r2SCAN predicts that MgSc4Y (space group P4/mmm) has a width of the energy range where the principal components of Re ε differ in sign of 0.00 eV and an average interband dielectric loss factor ε″ over the 800–2500 nm band of 30.

PBEsol predicts that Cu3Ni4Co (space group Cmmm) has a density of states within about 0.2 eV of the Fermi energy of 1.101 states/eV per atom, a spin polarisation near the Fermi level of -66.70 % and a largest local magnetic moment (spin contribution) of 1.750 μB.

r2SCAN gives rock-salt RbI (space group Fm-3m) (on the r2SCAN+rVV10 structure) (remark: of the electrons alone, at long wavelengths) a refractive index (RI) of 1.64 and a Δn of 0.000. In experiments on it, the refractive index is 1.647 (single crystal, at 589 nm, 298 K).

r2SCAN predicts that FrP2IO8 (space group C2/m) has an unsigned quadrupole coupling constant (QCC) of I of 233 MHz and a highest nuclear quadrupole resonance frequency of iodine of 69.7 MHz.

r2SCAN gives AuAgF3 (space group Pmmn) a mean net atomic charge of Ag from Bader analysis of 0.78 e, a mean net atomic charge of Au from Bader analysis of 1.12 e and a mean net atomic charge of F from Bader analysis of -0.63 e.

HISS gives Zr2CaSeO8 (space group Cmmm) a lowest ω_opt(Γ) (< 0 if imaginary) of 106.5 cm⁻¹.

MS-PBEl gives RuOs3Ti2Si2 (space group Pn-3m) a ΔE_f of -0.7 eV/atom.

ωB97X predicts that AuIrS4 (space group P2/m) ((001) plane strained biaxially by +2.25%, remaining dimensions unchanged) has a calculated band-gap energy of 5.6 eV.